## La<sub>2</sub>PtAu<sub>3</sub>Zn<sub>4</sub> [P-4m2]
r²SCAN results
PDOS(E<sub>F</sub>) of lanthanum 5d orbitals per eV per atom of La: 1.21
PDOS(E<sub>F</sub>) of lanthanum 4f orbitals per eV per atom of La: 0.12
PDOS(E<sub>F</sub>) of platinum 5d orbitals per eV per atom of Pt: 0.22
PDOS(E<sub>F</sub>) of gold 5d orbitals per eV per atom of Au: 0.062
PDOS(E<sub>F</sub>) of zinc 3d orbitals per eV per atom of Zn: 0.008

## Cu<sub>2</sub>GeTe<sub>2</sub>S [Imm2]
r²SCAN results
PDOS(E<sub>F</sub>) of copper 3d orbitals per eV per atom of Cu: 0.16
PDOS(E<sub>F</sub>) of germanium 4s orbitals per eV per atom of Ge: 0.051
PDOS(E<sub>F</sub>) of germanium 4p orbitals per eV per atom of Ge: 0.11
PDOS(E<sub>F</sub>) of tellurium 5s orbitals per eV per atom of Te: 0.007
PDOS(E<sub>F</sub>) of tellurium 5p orbitals per eV per atom of Te: 0.31
PDOS(E<sub>F</sub>) of sulfur 3p orbitals per eV per atom of S: 0.12

## Ba<sub>2</sub>CuZn<sub>3</sub>Ga<sub>4</sub> [P-4m2]
r²SCAN results
PDOS(E<sub>F</sub>) of barium 5d orbitals per eV per atom of Ba: 0.70
PDOS(E<sub>F</sub>) of copper 3d orbitals per eV per atom of Cu: 0.15
PDOS(E<sub>F</sub>) of zinc 3d orbitals per eV per atom of Zn: 0.014
PDOS(E<sub>F</sub>) of gallium 4s orbitals per eV per atom of Ga: 0.048
PDOS(E<sub>F</sub>) of gallium 4p orbitals per eV per atom of Ga: 0.65

## Sc3FeRh4 [P4/mmm]
r²SCAN results
PDOS(E<sub>F</sub>) of scandium 3d orbitals per eV per atom of Sc: 0.20
PDOS(E<sub>F</sub>) of iron 3d orbitals per eV per atom of Fe: 0.59
PDOS(E<sub>F</sub>) of rhodium 4d orbitals per eV per atom of Rh: 0.22

## YbAu<sub>2</sub>In [Fm-3m]
r²SCAN results
PDOS(E<sub>F</sub>) of ytterbium 5d orbitals per eV per atom of Yb: 0.54
PDOS(E<sub>F</sub>) of ytterbium 4f orbitals per eV per atom of Yb: 1.23
PDOS(E<sub>F</sub>) of gold 5d orbitals per eV per atom of Au: 0.081
PDOS(E<sub>F</sub>) of indium 5s orbitals per eV per atom of In: 0.044
PDOS(E<sub>F</sub>) of indium 5p orbitals per eV per atom of In: 0.57

## Sc2NiAl3 [P63/mmc]
r²SCAN results
PDOS(E<sub>F</sub>) of scandium 3d orbitals per eV per atom of Sc: 1.14
PDOS(E<sub>F</sub>) of nickel 3d orbitals per eV per atom of Ni: 0.66
PDOS(E<sub>F</sub>) of aluminum 3p orbitals per eV per atom of Al: 0.22

## La<sub>3</sub>Au<sub>2</sub>Zn [Cmmm]
r²SCAN results
PDOS(E<sub>F</sub>) of lanthanum 5d orbitals per eV per atom of La: 0.93
PDOS(E<sub>F</sub>) of lanthanum 4f orbitals per eV per atom of La: 0.13
PDOS(E<sub>F</sub>) of gold 5d orbitals per eV per atom of Au: 0.081
PDOS(E<sub>F</sub>) of zinc 3d orbitals per eV per atom of Zn: 0.013

## V<sub>6</sub>Cr<sub>5</sub>Ge [Immm]
r²SCAN results
PDOS(E<sub>F</sub>) of vanadium 3d orbitals per eV per atom of V: 0.82
PDOS(E<sub>F</sub>) of chromium 3d orbitals per eV per atom of Cr: 0.46
PDOS(E<sub>F</sub>) of germanium 4s orbitals per eV per atom of Ge: 0.027
PDOS(E<sub>F</sub>) of germanium 4p orbitals per eV per atom of Ge: 0.25

## Mn<sub>3</sub>Cr<sub>5</sub>O<sub>16</sub> [Cm]
r²SCAN+U results
PDOS(E<sub>F</sub>) of manganese 3d orbitals per eV per atom of Mn: 0.051
PDOS(E<sub>F</sub>) of chromium 3d orbitals per eV per atom of Cr: 0.55
PDOS(E<sub>F</sub>) of oxygen 2p orbitals per eV per atom of O: 0.21

## Ta2V3Mo3 [Immm]
r²SCAN results
PDOS(E<sub>F</sub>) of tantalum 5d orbitals per eV per atom of Ta: 0.76
PDOS(E<sub>F</sub>) of vanadium 3d orbitals per eV per atom of V: 0.93
PDOS(E<sub>F</sub>) of molybdenum 4d orbitals per eV per atom of Mo: 0.63

## Mn<sub>2</sub>Si [Pnma]
r²SCAN results
PDOS(E<sub>F</sub>) of manganese 3d orbitals per eV per atom of Mn: 0.55
PDOS(E<sub>F</sub>) of silicon 3p orbitals per eV per atom of Si: 0.10

## VMnB<sub>4</sub> [P6/mmm]
r²SCAN results
PDOS(E<sub>F</sub>) of vanadium 3d orbitals per eV per atom of V: 0.96
PDOS(E<sub>F</sub>) of manganese 3d orbitals per eV per atom of Mn: 0.55
PDOS(E<sub>F</sub>) of boron 2p orbitals per eV per atom of B: 0.061